Calculated properties

GaAlSb2 (space group R3m) | DFT-PBEsol | volume of the conventional unit cell (hexagonal axes): 692.6 Å³ | number of atoms in the cell: 24
Hf2ZrNbN4 (space group P4mm) | DFT-PBEsol | volume of the conventional unit cell (8 atoms): 90.31 Å³